formula	space group	system	functional	result
SnV<sub>2</sub>Nb	P4/mmm, tetragonal	-	r2SCAN meta-GGA	Nb 4d electron count per atom (filled states) 4.4; centroid of the occupied Nb 4d PDOS (E<sub>F</sub> = 0) -2.17 eV; V 3d electron count per atom (filled states) 3.9; centroid of the occupied V 3d PDOS (E<sub>F</sub> = 0) -1.77 eV; Sn 5s electron count per atom (filled states) 1.3; centroid of the occupied Sn 5s PDOS (E<sub>F</sub> = 0) -8.79 eV
ordered Ga<sub>0.75</sub>Al<sub>0.25</sub>As<sub>0.25</sub>Sb<sub>0.75</sub>	Pmm2, orthorhombic	+1.2% (100) biaxial strain	r2SCAN meta-GGA	a 4.236 angstrom; b 8.635 angstrom; lattice constant c 6.078 angstrom; mass density 5.051 g/cm^3; average nearest-neighbor distance ⟨d<sub>NN</sub>⟩ 2.579 angstrom; shortest Ga nearest-neighbour distance 2.510 angstrom